Computed values

formula, space group, theory, relative area of the most exposed facet family in the Wulff construction [%], Wulff shape elongation, Wulff crystal sphericity, ΔE_f (5 nm particle) [eV atom⁻¹]
trigonal PdTe₂, #164, rev-vdW-DF2, 32, 1, 0.89, -0.225